Calculated properties

At the r2SCAN+U+rVV10 level, monoclinic CdMnInBr₅ (C2/c, monoclinic) shows an average QTAIM charge of Cd of 1.10 e, an average QTAIM charge of Mn of 1.31 e, an average QTAIM charge of In of 0.77 e and an average QTAIM charge of Br of -0.64 e.

At the r2SCAN meta-GGA level, rhombohedral Ba₂PdZn₆Al (R3̄m, rhombohedral) shows an interband imaginary permittivity ε″ at 3 eV of 9.5 and an interband imaginary permittivity ε″ at 5 eV of 4.4.

According to r2SCAN+rVV10, monoclinic AuTlBr₄ (C2/m, monoclinic) has a lowest optical phonon frequency at Γ (imaginary shown as negative) of 37.59 cm-1.

At the r2SCAN meta-GGA level, orthorhombic WCo₅ (Cmmm, orthorhombic) (+2.4% isotropic strain within the (001) plane) shows a calculated band-gap energy of 0.0 eV.

According to r2SCAN with HSE06 band edges, lithium incorporated on the magnesium sublattice in monoclinic Mg₂HfO₄ (C2/m, monoclinic) (optimal growth conditions for forming the defect) (remark: further charges may be stable) has a formation energy with the Fermi level at midgap of -0.01 eV.

At the r2SCAN meta-GGA level, Zr2Cr3Fe (Amm2) shows an average QTAIM charge of Zr of 1.17 e, an average QTAIM charge of Cr of -0.47 e and an average QTAIM charge of Fe of -0.93 e.

According to r2SCAN with HSE06 band edges, a silver vacancy in monoclinic AgIr(SO₄)₂ (C2/m, monoclinic) (remark: further charges may be stable) has a transition level ε(0/−1) measured from the VBM of 0.90 eV and a transition level ε(0/−1) measured down from the CBM of 2.72 eV.

According to r2SCAN meta-GGA, cubic ScCo₅ (F4̄3m, cubic) has a heat of formation of -0.1 eV/atom.